{"compound": "La3YO6", "space_group": "Ia-3", "system": "oxygen-site nitrogen, growth conditions most conducive to defect formation", "method": "r2SCAN with HSE06 band edges", "energy of defect formation with the Fermi level at the gap centre [eV]": 1.77}
{"compound": "Sr4Bi2O9", "space_group": "P21/c", "system": "interstitial H, in equilibrium with the phases into which the crystal would decompose", "method": "r2SCAN with HSE06 band edges", "remark": "further charges may be stable", "energy of defect formation with the Fermi level at the gap centre [eV]": -0.24}